First-principles data

HSE12s predicts that CoIn2TiO6 in R3 (remark: another spin order may be lower) has a magnetic moment of 3.0 μB/formula unit. r²SCAN+rVV10 predicts that SrBaRu2O6 in I-42m (remark: another spin order may be lower) has a net moment of 4.08 μB per formula unit. r²SCAN predicts that CrSi₆₃ in P4̄3m, no. 215 has a net magnetic moment of 0.00 μB per formula unit. r²SCAN gives ZrCo₅ in F4̄3m, no. 216 a total spin moment of 7.67 μB/formula unit. r²SCAN gives LuPaIr2 in Pmmn a net magnetic moment per formula unit of 0.00 μB. revPBE predicts that B20 FeGe in P213 has a net magnetic moment of 1.1 μB per formula unit. r²SCAN+rVV10 predicts that AgCu₂AsO₄ in C2/c, no. 15 has a total spin moment of 0.00 μB per formula unit. HSE06 gives xenotime-type lutetium orthoarsenate a net moment of 0.00 μB per formula unit. r²SCAN gives Li₂MgMn₃GeAs₂ in Cmme, no. 67 a magnetic moment of 0.00 μB/formula unit. r²SCAN gives Sc₄OsCl₄ in C2/c, no. 15 a magnetic moment of 0.00 μB per formula unit. PBEsol gives MnPd₂As in Fm3̄m, no. 225 a net moment per formula unit of 4.20 μB. r²SCAN predicts that NaPdAl₄As₂ in R3̄m, no. 166 has a net magnetic moment per formula unit of 0.00 μB. r²SCAN predicts that Cd₅NiO₆ in P31m, no. 157 (remark: another spin order may be lower) has a magnetic moment per formula unit of 2.23 μB. r²SCAN+U predicts that Na2La2V3O10 in I4/mmm has a magnetic moment per formula unit of 0.00 μB. r²SCAN+rVV10 predicts that BaSnOI2 in C2/m has a magnetic moment per formula unit of 0.00 μB. r²SCAN predicts that InGa₂Al₁₀Sb₁₁As₂ in C2, no. 5 has a magnetic moment of 0.00 μB/formula unit. PBE+U predicts that Ca2CoGaO5 in Ima2 has a total magnetic moment of 0.00 μB per formula unit. MS2 gives KLaHfFeO₆ in F4̄3m, no. 216 (remark: another spin order may be lower) a total magnetic moment per formula unit of 2.0 μB. PBE predicts that K₃CoS₃ in C2/m, no. 12 has a total magnetic moment of 0.00 μB/formula unit. r²SCANh predicts that Sr₅Cu₁₂ZrSi₆Se₂₄ in C2, no. 5 (remark: the magnetic order is undecided) has a net magnetic moment of 2.00 μB per formula unit. HSE06 gives Ca₂VO₃ in C2/m, no. 12 a magnetic moment of 0.00 μB per formula unit. r²SCAN gives CeCoAl₄ in Pmma, no. 51 (remark: the magnetic order is undecided) a magnetic moment per formula unit of 1.09 μB. HSE06 gives zinc monoxide in Pbca, no. 61 a magnetic moment of 0.00 μB/formula unit. PBEsol+SOC gives VMo3Ru4 in P-6m2 (remark: another spin order may be lower) a magnetic moment per formula unit of 0.69 μB. r²SCAN+U predicts that double perovskite bismuth nickel manganese oxide in P2₁/c, no. 14 has a magnetic moment of 5.0 μB per formula unit. rev-vdW-DF2 predicts that iron(II) metasilicate in Pmma, no. 51 (remark: doubtful: it relaxed to a cell whose proportions differ from the given one's by over 8%; another spin order may be lower) has a net moment of 4.0 μB per formula unit. r²SCAN+rVV10 gives CoNb₃Se₈ in P2/m, no. 10 a magnetic moment of 0.98 μB/formula unit. PBEsol predicts that HfZr₅N₆ in P6₃/mcm, no. 193 has a total magnetic moment per formula unit of 0.00 μB. r²SCAN predicts that LuPaO₄ in P4/mmm, no. 123 has a magnetic moment per formula unit of 0.00 μB. r²SCAN predicts that Li₄IrPtGa₂ in R3m, no. 160 has a total magnetic moment of 0.00 μB per formula unit. r²SCAN gives Ba₁₆LaAg₈Sc₇O₃₂ in I4/mmm, no. 139 a magnetic moment of 0.00 μB/formula unit. r²SCAN predicts that AgAlO2 in Pna21 has a net magnetic moment of 0.00 μB/formula unit.